DFT results

[hybrid DFT (HSE06)] NbO2 (space group C2/m): calculated band gap Eg = 0.33 eV [experiment: NbO2 (I41/a): band gap 0.88 eV]